Simulation summary

1. cubic KRbU2O6 (space group No. 225): hybrid DFT (HSE06) conventional cell volume 637.5 Å³, number of formula units Z 4, volume per atom 15.94 Å³
2. Nb2CuSi2 (space group Immm): DFT (PBEsol) cell volume V 143.2 Å³, number of formula units Z 2
3. YThP2 (space group P4/nmm): DFT (r2SCAN) cell volume (Z = 2) 193.8 Å³, volume per atom 24.23 Å³
4. K2CdPdF6 (space group P4/mmm): DFT (r2SCAN) cell volume (20 atoms) 324.2 Å³
5. bromargyrite (AgBr): DFT (PBEsol) unit cell volume (8 atoms) 182.6 Å³
6. tetragonal FeCu2In4 (space group No. 139): r2SCAN+rVV10 (remark: not the ground state) unit cell volume 252.5 Å³, number of formula units Z 2
7. Rh2CoAl3 (space group P4/mmm): DFT (PBEsol) volume of the conventional unit cell 75.22 Å³, number of atoms in the cell 6
8. tetragonal Cs2ThI4Br2 (space group No. 139): BEEF-vdW unit cell volume 911.6 Å³, number of formula units Z 2
9. tetragonal GaB4As4Sb (space group No. 82): hybrid DFT (HSE06) unit cell volume (20 atoms) 319.6 Å³
10. hexagonal HgTe (space group No. 181): DFT (r2SCAN) volume of the conventional unit cell (6 atoms) 190.5 Å³, volume per atom 31.75 Å³
11. monoclinic Ga2Al3As2SbP2 (space group No. 8): DFT (PBE) cell volume V (20 atoms) 472.4 Å³
12. triclinic NbWS4 (space group No. 1): optB88-vdW cell volume 112.8 Å³, number of formula units Z 1, volume per atom 18.79 Å³
13. triclinic LiTaNbO5(OH) (space group No. 1): r2SCAN+rVV10 unit cell volume 105.6 Å³, number of atoms in the cell 10
14. tetragonal YbRu2Ge2 (space group No. 139): DFT (r2SCAN) volume of the conventional unit cell 177.0 Å³, number of atoms in the cell 10
15. tetragonal SrMnIrSi2 (space group No. 119): DFT (r2SCAN) unit cell volume (10 atoms) 177.7 Å³, volume per atom 17.77 Å³
16. 27R-SiC (space group No. 160): SevenNet-l3i5 (machine-learned potential) unit-cell volume (hexagonal axes) 566.6 Å³, number of atoms in the cell 54
17. cubic ZrS2 (space group No. 225): PET-OMat-S (machine-learned potential) unit cell volume (Z = 4) 245.7 Å³
18. cubic MgPdCuGe (space group No. 216): DFT (PBEsol) cell volume (16 atoms) 232.6 Å³, volume per atom 14.53 Å³
19. RhPt (space group P4/nmm): DFT-LDA volume of the unit cell (Z = 2) 56.04 Å³, volume per atom 14.01 Å³
20. rhombohedral HgIn4As4S (space group No. 160): DFT (r2SCAN) volume of the unit cell (hexagonal axes, Z = 3) 842.7 Å³
21. orthorhombic TaNbO5 (space group No. 26): DFT (r2SCAN) cell volume V 241.4 Å³, number of atoms in the cell 14
22. rhombohedral ScGa2AlO6 (space group No. 146): DFT (PBE) cell volume (hexagonal axes) 304.4 Å³, number of atoms in the cell 30
23. elpasolite Cs2NaScF6: PET-OMAD-S (machine-learned potential) volume of the conventional unit cell 680.2 Å³, number of formula units Z 4, volume per atom 17.01 Å³
24. CaRh3Cu2 (space group P6/mmm): DFT (r2SCAN) conventional cell volume 96.30 Å³, number of atoms in the cell 6
25. Y2SiSe (space group P4/mmm): DFT (PBEsol) unit cell volume 93.88 Å³, number of formula units Z 1
26. tetragonal RuIn3 (space group No. 136): DFT (r2SCAN) unit cell volume (16 atoms) 360.0 Å³
27. tetragonal Ca2ZnO2Cl2 (space group No. 139): DFT (r2SCAN) volume of the unit cell 230.1 Å³, number of formula units Z 2
28. orthorhombic La2O3 (space group No. 60): DFT-LDA unit cell volume 332.7 Å³, number of formula units Z 4
29. tetragonal CsLi2F3 (space group No. 139): r2SCAN+D3(BJ)-ATM unit cell volume 159.0 Å³, number of formula units Z 2
30. tetragonal Al4As3Sb (space group No. 115): GFN1-xTB (tight binding) unit cell volume 180.4 Å³, number of formula units Z 1, volume per atom 22.55 Å³
31. orthorhombic MgZn3Se3Te (space group No. 25): HISS cell volume 199.7 Å³, number of formula units Z 1
32. orthorhombic La2Br4ICl (space group No. 38): DFT-LDA (remark: doubtful: it relaxed to a cell whose proportions differ from the given one's by over 8%) unit cell volume 467.6 Å³, number of formula units Z 2